Computed values

* AgPoBr4 (Cccm): r2SCAN+rVV10 nearest neighbours (Po–Br) 2.77 Å, nearest neighbours (Ag–Br) 2.87 Å
* ZrNiGe (Pnma, orthorhombic): HSE06 with spin–orbit coupling undoped conductivity over relaxation time (300 K) 31 ×10¹⁸ per Ω m s, undoped conductivity over relaxation time (600 K) 32 ×10¹⁸ per Ω m s, undoped conductivity over relaxation time (900 K) 37 ×10¹⁸ per Ω m s
* ordered ZnSe<sub>0.5</sub>S<sub>0.5</sub> (P-4m2, tetragonal), S vacancy: r2SCAN with HSE06 band edges (remark: further charges may be stable) zero phonon line (electron capture at charge +1) 1.73 eV, relaxation energy (electron capture at charge +1) 1.24 eV, mean phonon energy (electron capture at charge +1) 12 meV, lower bound on the Huang Rhys factor (electron capture at charge +1) 106.5, classical barrier to nonradiative capture (electron capture at charge +1) 0.05 eV
* C<sub>18</sub>H<sub>12</sub>N<sub>6</sub>NiS<sub>4</sub> (P-1, triclinic): r2SCAN meta-GGA r2SCAN gap without the coupling 1.19 eV
* Zn<sub>2</sub>GaAl<sub>2</sub> (I4/mmm, tetragonal): PET-MAD-S 1.6 (machine-learned potential) elastic constant C44 1.12 GPa, Poisson's ratio (Hill average) 0.433
* beta-MoGe2 (I4/mmm), -3.6% uniaxial strain along [100], other dimensions held: r2SCAN meta-GGA lowest optical phonon at the zone centre (negative if imaginary) 200.5 cm⁻¹
* Mg8AuGa2 (C2/m): r2SCAN meta-GGA permittivity at 633 nm (ε1) -20, permittivity at 633 nm (ε2) 33
* LaAu<sub>3</sub>Ga<sub>4</sub> (P4/mmm, tetragonal): r2SCAN meta-GGA calculated band gap with spin-orbit coupling 0.00 eV
* Cu (100) with a W<sub>2</sub>C (111) overlayer: r2SCAN+rVV10 work of separation 3.83 J/m², shortest distance across 2.07 Å, contact potential -0.25 eV
* NbMnRu<sub>2</sub> (P4/mmm, tetragonal): r2SCAN meta-GGA mean Bader charge (Nb) 1.27 e, mean Bader charge (Mn) 0.67 e, mean Bader charge (Ru) -0.97 e
* ordered MgSe<sub>0.5</sub>S<sub>0.5</sub> (P3m1, trigonal), Al incorporated on the Mg sublattice, site 1b at 1/3 2/3 0.48, in the growth that favours it most: r2SCAN with HSE06 band edges (remark: further charges may be stable) formation energy with Fermi level in mid gap -0.51 eV
* Y8Bi3Sb3 (C2): r2SCAN+rVV10 plasma frequency 1.18 eV, rms Fermi velocity 1.80 ×10⁵ m/s, resistivity times mean free path 71.2 ×10⁻¹⁶ Ω m², lowest plasma frequency 1.14 eV, highest plasma frequency 1.25 eV, resistivity times mean free path along best axis 65.2 ×10⁻¹⁶ Ω m²
* YbNi<sub>4</sub>Tl (F-43m, cubic): r2SCAN meta-GGA interband ε2 (3 eV) 10, interband ε2 (5 eV) 6.3
* antiperovskite Sc<sub>3</sub>InN, N 1s core-level photoemission, reference: TiN, in space group 225: r2SCAN meta-GGA binding energy from the Fermi level 396.73 eV, binding energy shift -0.44 eV, initial state part of the shift -0.48 eV, screening part of the shift 0.04 eV
* ordered CdTe<sub>0.5</sub>S<sub>0.5</sub> (P-4m2, tetragonal): r2SCAN+rVV10 shifted to the HSE06 gap calculated onset above band gap 0.05 eV, onset of direct absorption at 10 per μm 3.08 eV, direct absorption at 589 nm 5.1 per μm, efficiency of an ideal solar cell 0.5 μm thick by direct absorption 30.7 %
* cubic CdSe (F-43m, cubic), +3% uniaxial strain along [110], other dimensions held: optB86b-vdW (remark: without LO-TO splitting) highest zone-center phonon frequency 156 cm⁻¹ [observed: unstrained CdSe (zincblende, F-43m): zone-centre TO phonon = 169 cm⁻¹ (300 K)]
* PbMn<sub>4</sub>Se<sub>2</sub>Te<sub>3</sub> (I-4m2, tetragonal): r2SCAN meta-GGA formation energy -0.6 eV per atom
* CaMn<sub>6</sub>Ge<sub>6</sub> (P6/mmm, hexagonal): r2SCAN meta-GGA bulk modulus 123 GPa
* Ba<sub>3</sub>Sr<sub>2</sub>Al<sub>5</sub>Sn (P-6m2, hexagonal): r2SCAN meta-GGA states at the Fermi level 0.32 per eV per atom
* Er<sub>2</sub>FeC<sub>4</sub> (Ibam, orthorhombic): r2SCAN meta-GGA net moment without 4f moments 0.00 μB per formula unit
* Ti3Mo2Al (P4/mmm), neutral N interstitial, 24-atom cell, from the pure elements: DFT-LDA (remark: doubtful: it includes the strain energy of another functional's geometry) formation energy -2.8 eV
* Au8Zn2Sn (C2/m), (001) surface, 12.8 Å film: GGA-PBEsol work function 4.8 eV
* NiP (Cmc2<sub>1</sub>, orthorhombic): r2SCAN meta-GGA phonon energy below which half of the resistivity at 77 K lies 15 meV
* RbGaCr<sub>2</sub>O<sub>8</sub> (C2/m, monoclinic), P incorporated on the Cr sublattice: r2SCAN with HSE06 band edges zero phonon line (electron capture at charge 0) 2.22 eV, relaxation energy (electron capture at charge 0) 0.88 eV, mean phonon energy (electron capture at charge 0) 73 meV, lower bound on the Huang Rhys factor (electron capture at charge 0) 12.0, classical barrier to nonradiative capture (electron capture at charge 0) 0.50 eV, emission peak if radiative (electron capture at charge 0) 1.33 eV
* La<sub>2</sub>CuPdO<sub>6</sub> (P2<sub>1</sub>/c, monoclinic): PBEsol+U (remark: without LO-TO splitting) highest zone-center phonon frequency 593 cm⁻¹
* Sr<sub>8</sub>Ir<sub>2</sub>In (C2/m, monoclinic): r2SCAN meta-GGA (remark: elastically unstable) density 4.98 g/cm³
* ScZr<sub>2</sub>Zn<sub>5</sub> (I4/mmm, tetragonal): r2SCAN meta-GGA wavelength (dip in reflectance) 630 nm, reflectance (dip in reflectance) 47 %
* NiCo(TeO<sub>3</sub>)<sub>2</sub> (C2, monoclinic): r2SCAN+U mean on site force constant (Ni) 190 N/m, mean on site force constant (Co) 187 N/m, mean on site force constant (Te) 446 N/m, mean on site force constant (O) 211 N/m
* Ni8SiAs2 (C2/m): r2SCAN meta-GGA interband ε2 (3 eV) 10, interband ε2 (5 eV) 7.8
* TiVO3 (R3c): r2SCAN+U and HSE06 elastic constant (C11) 305 GPa, elastic constant (C12) 138 GPa, elastic constant (C13) 146 GPa, elastic constant (C33) 290 GPa, elastic constant (C44) 87.5 GPa, elastic constant (C14) -4.0 GPa
* HfVAl<sub>6</sub> (P4/mmm, tetragonal): PET-MAD-S 1.6 (machine-learned potential) lowest optical phonon at the zone centre (negative if imaginary) 135.2 cm⁻¹
* MoO<sub>3</sub> (Cmcm, orthorhombic): r2SCAN meta-GGA mean Bader charge (Mo) 2.88 e, mean Bader charge (O) -0.96 e